DFT results

At the DFT-r2SCAN level, Sr4ZnAl (space group P4/mmm) shows a number of electrons in occupied 3d states per Zn atom of 10, an occupied Zn 3d band centre relative to EF of -7.12 eV, a number of electrons in occupied 3p states per Al atom of 3.0 and an occupied Al 3p band centre relative to EF of -1.10 eV.

According to DFT-r2SCAN, La4Pd3Ge (space group Pmm2) has a number of electrons in occupied 4s states per Ge atom of 1.4, an occupied Ge 4s band centre relative to EF of -8.15 eV, a number of electrons in occupied 4p states per Ge atom of 2.9 and an occupied Ge 4p band centre relative to EF of -1.85 eV.

According to DFT-r2SCAN, NbNiCuIn (space group F4̄3m) has a number of electrons in occupied 5s states per In atom of 1.1, an occupied In 5s band centre relative to EF of -7.43 eV, a number of electrons in occupied 5p states per In atom of 2.7 and an occupied In 5p band centre relative to EF of -3.83 eV.

According to r2SCAN+rVV10, Cs₃Ge₂Cl₉ (space group P3m1) has a number of electrons in occupied 5p states per Cs atom of 6.0, a cesium 5p band centre (filled states only, valence band top at zero) of -7.01 eV, a number of electrons in occupied 4s states per Ge atom of 1.5, a germanium 4s band centre (filled states only, valence band top at zero) of -7.47 eV, a number of electrons in occupied 4p states per Ge atom of 1.9 and a number of electrons in occupied 3p states per Cl atom of 5.5.

According to DFT-r2SCAN, Pd₆Cu₂Au (space group Fmmm) has a number of electrons in occupied 4d states per Pd atom of 9.4, an occupied Pd 4d band centre relative to EF of -2.40 eV, a number of electrons in occupied 3d states per Cu atom of 9.8, an occupied Cu 3d band centre relative to EF of -1.96 eV, a number of electrons in occupied 5d states per Au atom of 9.7 and an occupied Au 5d band centre relative to EF of -4.32 eV.

According to r2SCAN+U, Na₂GaCrF₈ (space group Cmmm) has a number of electrons in occupied 4s states per Ga atom of 0.4, a gallium 4s band centre (filled states only, valence band top at zero) of -6.87 eV, a number of electrons in occupied 4p states per Ga atom of 0.5, a gallium 4p band centre (filled states only, valence band top at zero) of -5.00 eV, a number of electrons in occupied 3d states per Cr atom of 3.8 and a chromium 3d band centre (filled states only, valence band top at zero) of -2.10 eV.

According to r2SCAN+rVV10, La₄BiSbN (space group Cmcm) has a number of electrons in occupied 5d states per La atom of 1.9, an occupied La 5d band centre relative to EF of -2.21 eV, a number of electrons in occupied 4f states per La atom of 0.2, an occupied La 4f band centre relative to EF of -2.11 eV, a number of electrons in occupied 6s states per Bi atom of 1.6 and an occupied Bi 6s band centre relative to EF of -10.95 eV.

At the r2SCAN+rVV10 level, C₆H₁₁Cl₃O₂ (space group P2₁) shows a number of electrons in occupied 3p states per Cl atom of 5.1 and a chlorine 3p band centre (filled states only, valence band top at zero) of -1.47 eV.